When CaBi2 in C2/m, no. 12 is calculated with r2SCAN+rVV10, the unit cell volume (Z = 4) is 383.0 Å³.

We ran DFT (LDA) on B2 rhodium aluminide and found that its cell volume (2 atoms) is 25.86 Å³.

We ran DFT-HSE06 on ZnAl4As4S in R3m, no. 160 and found that its unit-cell volume (hexagonal axes) is 672.4 Å³ and its number of atoms in the cell is 30.

When Ti4Ir2Cu3 in P-3m1 is calculated with DFT-r2SCAN, the volume of the conventional unit cell (Z = 1) is 129.9 Å³.